DFT (r2SCAN) run on LaRhPdSn (P-6m2) finished: energy above hull = 43 meV/atom, cohesive energy = 5.00 eV/atom, states at Fermi level = 0.51 per eV per atom, unenhanced Sommerfeld coefficient = 4.84 mJ/(mol K²), density = 8.94 g/cm³, formation energy with spin-orbit coupling = -0.819 eV/atom
DFT (r2SCAN) run on Gd6BiO12 (R-3) finished: energy above hull = 4 meV/atom, cohesive energy = 6.34 eV/atom, states at Fermi level = 0.35 per eV per atom, unenhanced Sommerfeld coefficient = 15.8 mJ/(mol K²), density = 8.12 g/cm³, formation energy with spin-orbit coupling = -3.132 eV/atom
r²SCAN+rVV10 run on La2Au2Sb (P4/mbm) finished: energy above hull = 129 meV/atom, cohesive energy = 4.77 eV/atom, states at Fermi level = 0.44 per eV per atom, unenhanced Sommerfeld coefficient = 5.20 mJ/(mol K²), density = 9.97 g/cm³, formation energy with spin-orbit coupling = -1.007 eV/atom
DFT (r2SCAN) run on Mg6PtIn2 (P-62m) finished: energy above hull = 0.0 meV/atom, cohesive energy = 2.66 eV/atom, states at Fermi level = 0.35 per eV per atom, unenhanced Sommerfeld coefficient = 7.38 mJ/(mol K²), density = 4.98 g/cm³, formation energy with spin-orbit coupling = -0.349 eV/atom
DFT (r2SCAN) run on MgPd2Sn (Fm-3m) finished: energy above hull = 0.0 meV/atom, cohesive energy = 3.96 eV/atom, states at Fermi level = 0.33 per eV per atom, unenhanced Sommerfeld coefficient = 3.16 mJ/(mol K²), density = 8.85 g/cm³, formation energy with spin-orbit coupling = -0.660 eV/atom
DFT (r2SCAN) run on Cu6CoSnS8 (F-43m) finished: energy above hull = 29 meV/atom, cohesive energy = 3.82 eV/atom, states at Fermi level = 0.70 per eV per atom, unenhanced Sommerfeld coefficient = 26.4 mJ/(mol K²), density = 4.65 g/cm³, formation energy with spin-orbit coupling = -0.379 eV/atom
DFT (r2SCAN) run on Nb3V2Rh (Cmmm) finished: energy above hull = 53 meV/atom, cohesive energy = 5.87 eV/atom, states at Fermi level = 0.63 per eV per atom, unenhanced Sommerfeld coefficient = 9.00 mJ/(mol K²), density = 8.54 g/cm³
r²SCAN+rVV10 run on CrSb2S6 (C2/m) finished: energy above hull = 57 meV/atom, cohesive energy = 3.52 eV/atom, states at Fermi level = 0.26 per eV per atom, unenhanced Sommerfeld coefficient = 5.49 mJ/(mol K²), density = 4.13 g/cm³, formation energy with spin-orbit coupling = -0.421 eV/atom
DFT (r2SCAN) run on Ag14InGa (Amm2) finished: energy above hull = 18 meV/atom, cohesive energy = 2.84 eV/atom, states at Fermi level = 0.29 per eV per atom, unenhanced Sommerfeld coefficient = 10.9 mJ/(mol K²), density = 10.04 g/cm³
DFT (r2SCAN) run on Yb(NH2)2 (I41/amd) finished: energy above hull = 15 meV/atom, cohesive energy = 3.64 eV/atom, states at Fermi level = 0.40 per eV per atom, unenhanced Sommerfeld coefficient = 6.65 mJ/(mol K²), density = 4.97 g/cm³, formation energy with spin-orbit coupling = -0.640 eV/atom
DFT (r2SCAN) run on CaTa2Rh3 (P4/mmm) finished: energy above hull = 66 meV/atom, cohesive energy = 6.18 eV/atom, states at Fermi level = 0.89 per eV per atom, unenhanced Sommerfeld coefficient = 12.54 mJ/(mol K²), density = 11.1 g/cm³, formation energy with spin-orbit coupling = -0.463 eV/atom
DFT (r2SCAN) run on Zr3Ni2Cu4 (P-62m) finished: energy above hull = 6 meV/atom, cohesive energy = 4.95 eV/atom, states at Fermi level = 0.57 per eV per atom, unenhanced Sommerfeld coefficient = 12.06 mJ/(mol K²), density = 7.98 g/cm³